* Ni0.875Mg0.125TiO3 (R-3, no. 148), statistically disordered mixed crystal: r2SCAN+U regular-solution interaction parameter -0.025 eV per shared site, ρ_calc 4.92 g/cm3, volume expansion relative to Vegard's rule 0.0 %